{"compound": "AgThNTe", "space_group": "P4/nmm", "system": "gap: HSE06, wavelength: 795, thickness: 500", "method": "r2SCAN with independent particles and HSE06's gap, where absorption reaches 1 per μm", "photon energy at α = 1 × 10⁴ cm⁻¹ [eV]": 2.09}